Computed values

## ZnInAlTe4 (I-4)
r2SCAN+rVV10 results
unit-cell volume (Z = 2): 449.0 Å³

## Sb₂Zn (Pna2₁)
DFT-r2SCAN results
unit cell volume: 374.0 Å³
number of formula units Z: 4
volume per atom: 31.17 Å³

## B₂Cu₃Dy (P6/mmm)
DFT-PBEsol results
cell volume (Z = 1): 69.87 Å³
volume per atom: 11.65 Å³

## AuPdTlZr (F-43m)
TM results
unit cell volume: 299.3 Å³
number of atoms in the cell: 16

## OTeTh (P4/nmm)
DFT-HSE06 results
cell volume V: 146.7 Å³
number of atoms in the cell: 6

## MnGa4 (Im-3m)
PET-OMat-S (machine-learned potential) results
volume of the conventional unit cell (Z = 2): 176.6 Å³

## PtV (P4/mmm)
r2SCAN-L results
volume of the unit cell: 28.48 Å³
number of formula units Z: 1

## CsO₆V₃ (P2₁/m)
DFT-r2SCAN results
unit cell volume: 315.8 Å³
number of formula units Z: 2

## SrCu2O3 (Pmmm)
rev-vdW-DF2 results
unit cell volume (12 atoms): 158.2 Å³

## CGe₃Si₄ (P-4m2)
AM05 results
cell volume (8 atoms): 145.2 Å³

## MoO3·H2O (P1)
r2SCAN+rVV10 results
unit cell volume (7 atoms): 76.16 Å³

## BaCs₂F₄Hg₂ (C2/m)
r2SCAN+rVV10 results
cell volume (36 atoms): 973.4 Å³